Computed values

InGaS$_{2}$ (space group R3m), free-standing 2D crystal, 3 layers; HSE06@PBE (remark: doubtful); E$_{vac}$ − E$_{CBM}$ 4.75 eV